DFT results

glassy (TiO₂)₀.₆₇(GeO₂)₀.₃₃ was studied in r²SCAN+rVV10 (remark: a learned potential made the glass; this method failed its lab check; its conductivities tend to be low), where its Allen-Feldman thermal conductivity (100 K) equals 0.443 W/(m K), its Allen-Feldman thermal conductivity (150 K) equals 0.616 W/(m K), its Allen-Feldman thermal conductivity (200 K) equals 0.740 W/(m K), its Allen-Feldman thermal conductivity (250 K) equals 0.831 W/(m K), its Allen-Feldman thermal conductivity (400 K) equals 0.987 W/(m K) and its Allen-Feldman thermal conductivity (500 K) equals 1.04 W/(m K).
Au₂O₃ (010) [Fdd2]/YAlO₃ (100) [Pnma], coincidence cell 2 was studied in r²SCAN+rVV10, where its work of separation equals 2.37 J/m², its shortest distance across equals 2.00 Å and its interface dipole equals 0.377 eV.